DFT results

Within r2SCAN+rVV10, rhombohedral Ba9 Ca3 La4 Sb12 (R3) is found to have a magnetic moment per formula unit of 0.00 μB.
Within r2SCAN+rVV10, rhombohedral Co1 I6 Rh1 (R3) is found to have a magnetic moment per formula unit of 0.00 μB.
rhombohedral H6 N3 Y1 (R-3) was studied in r2SCAN meta-GGA, where its magnetic moment per formula unit equals 0.00 μB.
CsCl-type FeAl was studied in BLYP (remark: other calculations of this phase find no net moment), where its M_tot equals 0.68 μB per formula unit.